| compound | functional | remark | result |
|---|---|---|---|
| orthorhombic YCuS₂(001) grown on orthorhombic GeSe(100) | r2SCAN+rVV10 | - | work of separation 0.40 J/m²; shortest distance across 2.42 Å; interface dipole 0.22 eV |
| Fm-3m Ir(100) on I41/a BaWO4(001) | r2SCAN+rVV10 | this method failed a lab check: work of separation | work of separation 1.27 J/m² |
| cubic NaF(100) grown on cubic CdSe(110), fit 3 | r2SCAN+rVV10 | - | work of separation 0.212 J/m²; shortest distance across 2.38 Å; interface dipole -1.67 eV |
| cubic PbS(110) grown on cubic CdTe(110), fit 2 | r2SCAN+rVV10 | - | work of separation 0.355 J/m²; shortest distance across 2.54 Å; interface dipole -0.480 eV |
| Be(0001)/B-terminated rhenium diboride-structured ReB₂(0001) stack | r2SCAN+rVV10 | - | work of separation 2.12 J/m²; work of adhesion (at most twice the metal's surface energy) 2.12 J/m²; contact angle 86 degrees; spacing 1.61 Å |
| α-W(100) grown on bcc Cr(100) | r2SCAN+rVV10 | - | work of separation 3.97 J/m²; shortest distance across 2.36 Å |
| P63/m Si3N4(0001) on R-3m Bi2Te3(0001) | r2SCAN+rVV10 | - | work of separation 0.864 J/m²; shortest distance across 2.65 Å; interface dipole 1.67 eV |
| monoclinic PbTi₃O₇(001) grown on tetragonal CaMoO₄(112) | r2SCAN+rVV10 | - | work of separation 0.88 J/m²; shortest distance across 2.07 Å; interface dipole -0.24 eV |
| cubic CaF₂(111) grown on rhombohedral Al₆Ge₅(11-20) | r2SCAN+rVV10 | - | work of separation 0.61 J/m²; shortest distance across 1.78 Å; interface dipole -1.51 eV |
| hexagonal GaS(0001) grown on zircon-type CaCrO₄(100) | r2SCAN+rVV10 | - | work of separation 0.285 J/m²; shortest distance across 2.97 Å; interface dipole -0.0642 eV |
| α-Al(100) grown on half-Heusler ZrCoBi(100) | r2SCAN+rVV10 | this method failed a lab check: work of separation | work of separation 2.66 J/m² |
| hexagonal TaB₂(10-11) grown on cubic ZnS(110) | r2SCAN+rVV10 | this method failed a lab check: work of separation | work of separation 0.903 J/m² |